First-principles data

According to r2SCAN+rVV10, Ba₂Au₂Bi [Immm] has a bulk modulus B of 45 GPa. At the HSE06 level, Cu₁₆Cd₇GeSi₈S₃₂ [Cm] shows a net magnetic moment μ of 0.0 Bohr magnetons per atom.